Calculated properties

Zn6S5Se [P-4m2] by Stillinger-Weber (force field) -> unit cell volume (Z = 1) 243.9 Å³, volume per atom 20.33 Å³
GeSi5 [Cmc21] by GFN1-xTB (tight binding) -> unit cell volume 576.7 Å³, number of atoms in the cell 24
β-HgS by Stillinger-Weber (force field) -> unit cell volume 201.0 Å³, number of atoms in the cell 8
CdHgZn2Te4 [I-4] by LDA -> unit cell volume 485.1 Å³, number of atoms in the cell 16
Au4Ga2Sn [Cmmm] by r²SCAN -> unit cell volume (14 atoms) 273.3 Å³
ScAuRb2Cl6 [Fm-3m] by r2SCAN+rVV10 -> unit cell volume 1092 Å³, number of atoms in the cell 40
GaInP2 [P3m1] by MACE-MPA-0 (machine-learned potential) -> unit cell volume 95.35 Å³, number of atoms in the cell 4, volume per atom 23.84 Å³
Hf2AlC MAX phase [P63/mmc] by rev-vdW-DF2 -> unit cell volume (Z = 2) 131.5 Å³
zinc-blende CdS by PBE -> unit cell volume 208.4 Å³, number of formula units Z 4
VNbO4 [C2/c] by r2SCAN+U -> unit cell volume (Z = 4) 244.1 Å³, volume per atom 10.17 Å³
Sn2InAl2PtSr3 [Amm2] by PBEsol -> unit cell volume (Z = 2) 454.5 Å³
Be2TeSe [I-42d] by HSE06+D3 -> unit cell volume (16 atoms) 299.0 Å³, volume per atom 18.69 Å³